Simulation summary

compound & symmetry & case & method & relative energy vs. Fm$\bar{3}$m ordering [meV/atom] \\
\hline
Sr$_{2}$AlNbO$_{6}$ & P4/mmm & ordered, space group P4/mmm, 67% unlike pairs & MACE-MPA-0 (machine-learned potential) & 47.99 \\